First-principles data

Q: What does r²SCAN+U give for Cu2NiF5 (space group Cmcm)?
A: The shear elastic modulus is 19.6 GPa, the elastic modulus is 54.3 GPa, the Poisson's coefficient ν is 0.38, the density ρ is 4.55 g/cm^3, the bulk modulus −V(∂P/∂V) is 73.9 GPa and the A_U is 2.0.

Task: estimate the PBEsol result for D019 Ti3Ga (space group P63/mmc).
Answer: shear elastic modulus 59 GPa and elastic modulus 152 GPa

Q: What does r2SCAN give for LiBa3Ir2O9 (space group P63/mmc)?
A: The shear elastic modulus is 40 GPa and the elastic modulus is 104 GPa.

Q: What does r2SCAN give for Y3Mg3RhPdCu (space group P-6)?
A: The shear elastic modulus is 22.4 GPa, the elastic modulus is 61.0 GPa, the Poisson's coefficient ν is 0.36, the density ρ is 5.35 g/cm^3, the bulk modulus −V(∂P/∂V) is 73.6 GPa and the A_U is 0.55.